- BiMgO(AsO4) (space group P-1), (010) surface, terminated by O over As, from the bulk band edges: DFT-r2SCAN valence band maximum below the vacuum level 8.05 eV
- In2SnTe4 (space group I-4), hole carriers: HSE06 + spin-orbit coupling maximum PF/τ at 300 K 20 ×10¹⁰ W/(m K² s), maximum PF/τ at 600 K 47 ×10¹⁰ W/(m K² s), maximum PF/τ at 900 K 63 ×10¹⁰ W/(m K² s)